Simulation summary

DFT-r2SCAN gives FeNi5Pd2 (I4/mmm) a dNN(Fe–Ni) of 2.46 Å, a shortest Ni–Ni bond length of 2.46 Å and a shortest Pd–Pd bond length of 2.60 Å. DFT-r2SCAN predicts that TiFeRuAl (F-43m) has a dNN(Fe–Al) of 2.59 Å, a dNN(Ti–Fe) of 2.59 Å and a dNN(Ti–Ru) of 2.59 Å. DFT-r2SCAN gives SrNb2V2O11 (Cm) a pressure derivative of the highest mode frequency of 4.0 cm-1/GPa, a Gruneisen parameter of the highest phonon mode of 0.29 and a modulus of volume elasticity of 74 GPa. HSE06+D3 predicts that COSe (R3m) (on the lattice of COS) has a bulk modulus K of 9 GPa. r2SCAN shifted to the HSE06 gap with spin–orbit coupling predicts that KI (Fm-3m) has a refractive index extrapolated to infinite wavelength of 1.72, an ion-clamped dielectric constant of 2.97, a n(589 nm) of 1.76, an Abbe coefficient of 26, an energy at which direct absorption first reaches 1 per micrometre of 4.74 eV and a computed onset energy in excess of the band gap Eg of 0.02 eV. In the lab, KI (Fm-3m) shows a refractive index of 1.667 (cubic, at 589 nm) and an electronic permittivity of 2.69 (rock-salt, square of optical refractive index). r2SCAN shifted to the HSE06 gap predicts that Han purple (BaCuSi2O6) (I4/mmm) has an energy at which direct absorption first reaches 1 per micrometre of 4.34 eV, a computed onset energy in excess of the band gap Eg of 0.03 eV, an energy at which direct absorption first reaches 10 per micrometre of 4.34 eV, a linear absorption coefficient (direct transitions, 589 nm) of 0.00 per μm and an ideal solar cell efficiency for a 0.5 μm thick absorber with direct absorption only of 0.0 %. r2SCAN+rVV10 gives Cs8CrO5(N3)3F (P1) a density of 3.99 g cm⁻³ and a cohesive energy of 3.99 eV/atom. DFT-r2SCAN predicts that ScGe2SbSe5 (P3m1) has an electronic density of states near the Fermi level (within about 0.2 eV) of 0.159 states/eV per atom.